Computed values

formula, symmetry, functional, result
Rb2Pm2PaSe6, C2/m, r2SCAN+rVV10, hole mass (along a) 42 m_e
Pb3(AsO4)Br3, R3m, r2SCAN+rVV10, hole mass (in the ab plane) 6.9 m_e; hole mass (along c) 1.6 m_e
CePu2O6, P-3m1, DFT-r2SCAN, hole mass (in the ab plane) 4.8 m_e; hole mass (along c) 1.9 m_e
Sn2O(C4O4)·H2O, C2/m, r2SCAN+rVV10, hole mass (at 10° from the normal to the bc plane) 2.3 m_e; hole mass (across that direction) 0.63 m_e